DFT results

According to DFT (LDA), S$_{2}$SeY$_{2}$ in Immm, #71 (remark: doubtful) has a hole effective mass m$_{h}$* harmonically averaged over directions of 0.626 m₀.
According to DFT-r2SCAN, AlC$_{2}$Ta$_{3}$ MAX phase has a density of states at the Fermi energy of 0.071 per eV per atom.
According to AM05, RbLiH2Br4 in I222, #23 has a cell volume per atom of 28.8 Å^3/atom.
According to r²SCAN+rVV10, the (001) surface of Ba6Mg7F26 in Immm has an E$_{surf}$ of 0.82 J m-2.